Calculated properties

| Crystal | Space group | Method | Lowest optical phonon frequency at Γ (imaginary shown as negative) [cm-1] |
|---|---|---|---|
| TlMgO6Br | P312 | MACE-MPA-0 (machine-learned potential) | 91.39 |